DFT-HSE06 predicts that the Cu interstitial in non-crystalline Sr0.2Ti0.2O0.6 (remark: this method missed its lab check; a learned potential made the glass) has a standard deviation of the vertical +3 → +2 trap level above the valence band edge, taken over sites of 0.23 eV, a standard deviation of the vertical +2 → +1 trap level above the valence band edge, taken over sites of 0.55 eV and a standard deviation of the vertical +1 → +2 trap level above the valence band edge, taken over sites of 0.34 eV.
r²SCAN+U gives Mo2Ni3O11Te (No. 12) (at a temperature of 300 K) a frequency below which phonons contribute 50% of κ_L of 56 cm⁻¹ and a frequency below which phonons contribute 90% of κ_L of 120 cm⁻¹.
DFT-PBEsol predicts that a neutral Fe-on-Mg antisite in MgFe2 (Fd-3m) (24-atom cell) has a DOS near E_F (about ±0.4 eV) of 0.944 states/eV per atom, a spin polarisation of the electronic states near the Fermi level of -14.11 %, a M_tot per cell of 28.98 μB and a maximum site-projected spin moment of 2.736 μB.
DFT-PBEsol predicts that Cd4HgSe5TeZn (No. 8) ([001] axis strained uniaxially by +3%) has an atomic volume of 28.5 Å³ per atom.
r²SCAN+U+rVV10 predicts that HI3Ni (No. 2) has a formation energy from the elements of -0.13 eV per atom.
evGW0@r²SCAN predicts that tetragonal AgInSe2 ([001] axis strained uniaxially by +0.8%) has a calculated band-gap energy of 0.72 eV. As measured, unstrained AgInSe2 (chalcopyrite, I-42d) has a band gap of 1.24 eV.
DFT-PBEsol gives MnSiY (No. 62) a ρ(300 K) of 170.0 uOhm cm.
DFT-HSE06 gives the Ti interstitial in monoclinic Ga2O3 (remark: further charges may be stable) a transition level ε(2+/1+) measured from the VBM of 4.09 eV, a transition level ε(2+/1+) measured down from the CBM of 0.12 eV, a transition level ε(1+/0) measured from the VBM of 4.18 eV and a donor ionization energy (1+/0) of 0.03 eV.